Calculated properties

Pd8CuAu3 [P1] by r2SCAN meta-GGA => calculated band gap with spin-orbit coupling 0.00 eV
Y3RhAu [P21/c] by r2SCAN meta-GGA => calculated band gap with spin-orbit coupling 0.00 eV
Zn0.875Mg0.125GeAs2 [I-42d], chemically disordered alloy by HSE06 hybrid DFT => calculated band gap with spin-orbit coupling 0.98 eV, calculated gap bowing 0.43 eV
Ba6Pd2I3Cl [C2/m] by r2SCAN+rVV10 => calculated band gap with spin-orbit coupling 0.00 eV